Computed values

Q: What does HSE give for the N–vacancy complex (N(O)–v(O)) in alpha-Al2O3 (R-3c, rhombohedral)?
A: The transition level above valence band (+4/+3) is 0.71 eV, the transition level below conduction band (+4/+3) is 7.39 eV, the transition level above valence band (+3/+2) is 1.02 eV, the transition level below conduction band (+3/+2) is 7.09 eV, the transition level above valence band (+2/+1) is 1.89 eV and the transition level below conduction band (+2/+1) is 6.21 eV.

Task: estimate the r²SCAN result for Pd6Sn2S (P-62m).
Answer: field gradient Vzz (Sn) 15.3 ×10²¹ V/m², field gradient's asymmetry (Sn) 0.00, field gradient Vzz (S) -2.79 ×10²¹ V/m², field gradient's asymmetry (S) 0.00, quadrupole coupling size (S) 4.68 MHz and highest NQR line (S) 2.34 MHz

Task: estimate the r²SCAN result for Al2GaPt2NiTi3 (Amm2, orthorhombic).
Answer: states at the Fermi level 0.25 per eV per atom

Task: estimate the r2SCAN+D3(BJ) result for a sheet of HgSnSe2 (R3m, rhombohedral) (3 layers) (remark: doubtful).
Answer: work function 4.22 eV

Task: estimate the r2SCAN+rVV10 result for Bi(0001) on top of litharge-structured PbO(001) (remark: this method failed a lab check: a work of adhesion's change between two substrates).
Answer: work of separation 0.32 J/m², work of adhesion (at most twice the metal's surface energy) 0.32 J/m² and contact angle 88 degrees

Task: estimate the r²SCAN result for Au2YCa (Amm2, orthorhombic).
Answer: absorption of a small sphere in water (400 to 700 nm) 36 μm²/μm³ and absorption of a small sphere in water (700 to 1350 nm) 4.8 μm²/μm³

Q: What does PBEsol+D3(BJ)-ATM give for K3H2F (P-3m1, trigonal)?
A: The static dielectric constant is 6.5.

Task: estimate the r²SCAN result for a-SiO2 with an AuBi metal gate (remark: a learned potential made the glass).
Answer: effective work function 4.01 eV, work function of the parted electrode 4.05 eV and unrelaxed work of separation 0.041 J/m²

Task: estimate the HSE result for Cr2O2ClF (Pmm2).
Answer: sizes of the largest moments within atomic spheres (Cr) 2.48 μB

Q: What does r²SCAN give for a (101) film of Sc2O (about 12 Å thick)?
A: The theoretical band gap is 0.00 eV.

Q: What does optB88-vdW give for SnAl20Pt28La7 (R-3, rhombohedral)?
A: The density of states within about 0.4 eV of the Fermi level is 0.303 states/eV per atom.

Task: estimate the r²SCAN result for ZnAuHf (P-6m2, hexagonal).
Answer: plasma frequency 5.63 eV, rms Fermi velocity 5.96 ×10⁵ m/s, resistivity times mean free path 9.71 ×10⁻¹⁶ Ω m², lowest plasma frequency 4.21 eV, highest plasma frequency 7.71 eV and resistivity times mean free path along best axis 5.07 ×10⁻¹⁶ Ω m²